First-principles data

[DFT-r2SCAN] Ag2SnSeS2 (Cmc21): cell volume V = 614.9 Å³, number of atoms in the cell = 24
[DFT-r2SCAN] Ag10 Ca1 Zn2 (Fmmm): cell volume V (52 atoms) = 947.4 Å³, volume per atom = 18.22 Å³
[r2SCAN+rVV10] Mo1 S2 Se2 W1 (Pmc2_1): cell volume V (12 atoms) = 234.4 Å³
[DFT-r2SCAN] Li2WO4-IV (C2/c): cell volume V = 287.6 Å³, number of formula units Z = 4